First-principles data

AsBaGe (P-6m2)
functional: DFT (PBEsol)
formation energy per atom: -0.7 eV per atom

SrSnV2O8 (C2/c), electrons
functional: r2SCAN + SOC
S (600 K, doping 1e+18 cm⁻³): -772 uV/K
S (600 K, doping 1e+19 cm⁻³): -573 uV/K
S (600 K, doping 1e+20 cm⁻³): -375 uV/K
S (600 K, doping 1e+21 cm⁻³): -176 uV/K

BaN₂O₂Si₂ (Pbcn), aluminum dopant on a silicon site (Al_{Si}), at the allowed chemical potentials that minimize its formation energy
functional: r2SCAN with HSE06 band edges
remark: further charges may be stable
formation energy ΔEf with the Fermi level at the center of the bandgap: 1.45 eV

AlNSc₄Sn (Cmcm)
functional: DFT (r2SCAN)
reflectance at 450 nm: 44 %
reflectance at 550 nm: 45 %
reflectance at 633 nm: 46 %
reflectance at 650 nm: 47 %